GeTeS4 (space group P2/m), using the SnTeS4 cell parameters; HSE06+D3(BJ); calculated band gap 0.5 eV
MgHfN2 (space group I-42d); r2SCAN; calculated band gap 2.9 eV
SrPbF4 (space group P4/mmm); r2SCAN; calculated band gap 4.8 eV
PbS (space group Cmcm), pressurized to 2 GPa; HSE06; calculated band gap 1.5 eV; vs lab value: PbS (Fm-3m) at ambient pressure: band gap = 0.42 eV (300 K)
SmPaGe2O8 (space group I-4m2); HSE06 (remark: 4f levels left out); calculated band gap 4.9 eV
WInO4 (space group C2/m); HSE06; calculated band gap 1.8 eV
HfSn2S2Se4 (space group Cm); LC-ωPBE; calculated band gap 5.8 eV
YZr2Cu (space group P4mm); r2SCAN; calculated band gap 0.0 eV